CrPd15Sn4 in P4/mmm / r²SCAN / Sn 5p PDOS per atom integrated over occupied states: 2.4 / centre of gravity of the occupied Sn 5p states with respect to the Fermi energy: -4.34 eV